{"compound": "non-crystalline Ti23.3La12O64.7", "method": "r2SCAN+rVV10", "remark": "a learned potential made the glass", "average Born dynamical charge of lanthanum [e]": 4.41, "average Born dynamical charge of oxygen [e]": -2.56, "average Born dynamical charge of titanium [e]": 4.81}
{"compound": "non-crystalline La-doped HfO2 (12 cation % La)", "method": "r2SCAN+rVV10", "remark": "a learned potential made the glass", "average Born dynamical charge of hafnium [e]": 4.96, "average Born dynamical charge of lanthanum [e]": 4.29, "average Born dynamical charge of oxygen [e]": -2.51}
{"compound": "non-crystalline Ge-doped Ga2O3 (21 cation % Ge)", "method": "r2SCAN+rVV10", "remark": "a learned potential made the glass", "average Born dynamical charge of gallium [e]": 2.97, "average Born dynamical charge of germanium [e]": 3.49, "average Born dynamical charge of oxygen [e]": -1.91}
{"compound": "non-crystalline Al27.6Zr4.7Ba4.3Si2.8O60.6", "method": "r2SCAN+rVV10", "remark": "a learned potential made the glass", "average Born dynamical charge of aluminum [e]": 2.73, "average Born dynamical charge of barium [e]": 2.70, "average Born dynamical charge of oxygen [e]": -1.93, "average Born dynamical charge of silicon [e]": 3.14, "average Born dynamical charge of zirconium [e]": 4.45}
{"compound": "amorphous Si60La24Al16 oxynitride with 59% N", "method": "r2SCAN+rVV10", "remark": "a learned potential made the glass", "average Born dynamical charge of aluminum [e]": 2.70, "average Born dynamical charge of lanthanum [e]": 4.05, "average Born dynamical charge of nitrogen [e]": -2.51, "average Born dynamical charge of oxygen [e]": -2.16, "average Born dynamical charge of silicon [e]": 3.15}
{"compound": "amorphous Al70Mg24La6 oxide", "method": "r2SCAN+rVV10", "remark": "a learned potential made the glass", "average Born dynamical charge of aluminum [e]": 2.68, "average Born dynamical charge of lanthanum [e]": 3.85, "average Born dynamical charge of magnesium [e]": 2.02, "average Born dynamical charge of oxygen [e]": -1.88}
{"compound": "non-crystalline gallium-germanium-sulfur (20 at.% Ga, 18 at.% Ge and 62 at.% S)", "method": "r2SCAN+rVV10", "remark": "a learned potential made the glass", "average Born dynamical charge of gallium [e]": 2.53, "average Born dynamical charge of germanium [e]": 2.58, "average Born dynamical charge of sulfur [e]": -1.56}
{"compound": "amorphous Si81Al19 oxynitride with 50% N", "method": "r2SCAN+rVV10", "remark": "a learned potential made the glass", "average Born dynamical charge of aluminum [e]": 2.75, "average Born dynamical charge of nitrogen [e]": -2.23, "average Born dynamical charge of oxygen [e]": -1.88, "average Born dynamical charge of silicon [e]": 3.23}
{"compound": "amorphous Pb40Te60 oxide", "method": "r2SCAN+rVV10", "remark": "a learned potential made the glass", "average Born dynamical charge of oxygen [e]": -2.23, "average Born dynamical charge of lead [e]": 3.21, "average Born dynamical charge of tellurium [e]": 3.80}
{"compound": "non-crystalline P-doped SiO2 (24 cation % P)", "method": "r2SCAN+rVV10", "remark": "a learned potential made the glass", "average Born dynamical charge of oxygen [e]": -1.58, "average Born dynamical charge of phosphorus [e]": 3.41, "average Born dynamical charge of silicon [e]": 3.33}
{"compound": "non-crystalline (La0.54Al0.46)2O3", "method": "r2SCAN+rVV10", "remark": "a learned potential made the glass", "average Born dynamical charge of aluminum [e]": 2.66, "average Born dynamical charge of lanthanum [e]": 3.98, "average Born dynamical charge of oxygen [e]": -2.24}
{"compound": "non-crystalline Si33.6Al5O35N26.4", "method": "r2SCAN+rVV10", "remark": "a learned potential made the glass", "average Born dynamical charge of aluminum [e]": 2.75, "average Born dynamical charge of nitrogen [e]": -2.18, "average Born dynamical charge of oxygen [e]": -1.82, "average Born dynamical charge of silicon [e]": 3.20}